Simulation summary

r2SCAN gives Cu2MnSnTe2S2 in C2 a separation of the two highest valence bands in the VBM spin channel of 0.02 eV. r2SCAN predicts that CaCoGe2Mn in I-4m2, no. 119 (+1% biaxial strain in the (001) plane) has a net magnetic moment μ of 1.0 μ_B/atom.